formula; space group; theory; result
MgTlP; R-3m; r²SCAN+rVV10; "minimum magnesium–phosphorus bond distance d_min 2.57 Å; minimum thallium–phosphorus bond distance d_min 3.05 Å"
NbWSe5; P2_1/m; r²SCAN+rVV10; "shortest Se–Se distance 2.33 Å; minimum tungsten–selenium bond distance d_min 2.51 Å; minimum niobium–selenium bond distance d_min 2.63 Å"
rock-salt rubidium hydride; -; r²SCAN+rVV10; minimum rubidium–hydrogen bond distance d_min 2.97 Å
K3ScSb2O6; P-3m1; DFT (r2SCAN); "minimum antimony–oxygen bond distance d_min 1.93 Å; minimum scandium–oxygen bond distance d_min 2.12 Å; minimum potassium–oxygen bond distance d_min 2.81 Å"
Cu3(PO4)2·H2O; C2/c; r²SCAN+U; "minimum hydrogen–oxygen bond distance d_min 1.00 Å; minimum phosphorus–oxygen bond distance d_min 1.50 Å; minimum copper–oxygen bond distance d_min 1.90 Å"
Ba2GaAsTe5; Pnma; r²SCAN+rVV10; "minimum gallium–tellurium bond distance d_min 2.58 Å; minimum arsenic–tellurium bond distance d_min 2.62 Å; minimum barium–tellurium bond distance d_min 3.56 Å"
Ba3Cr2ZrO9; C2; r²SCAN+U; "minimum chromium–oxygen bond distance d_min 1.87 Å; minimum zirconium–oxygen bond distance d_min 2.08 Å; minimum barium–oxygen bond distance d_min 2.77 Å"
LaRhGe2Si; I4mm; DFT (r2SCAN); "minimum rhodium–silicon bond distance d_min 2.32 Å; minimum rhodium–germanium bond distance d_min 2.46 Å; minimum lanthanum–silicon bond distance d_min 3.22 Å"
AuO; C2/c; DFT (r2SCAN); minimum gold–oxygen bond distance d_min 2.02 Å
Sr3Ir8B6; Fmmm; DFT (r2SCAN); "minimum iridium–boron bond distance d_min 2.14 Å; minimum strontium–boron bond distance d_min 3.03 Å; shortest Sr–Sr distance 3.11 Å"
CsMnBr2Cl; P4/mmm; r²SCAN+U+rVV10; "minimum manganese–chlorine bond distance d_min 2.54 Å; minimum manganese–bromine bond distance d_min 2.70 Å; minimum cesium–bromine bond distance d_min 3.70 Å"
CuGaOS; P2_1/c; DFT (r2SCAN); "minimum gallium–oxygen bond distance d_min 1.85 Å; minimum gallium–sulfur bond distance d_min 2.20 Å; minimum copper–sulfur bond distance d_min 2.28 Å"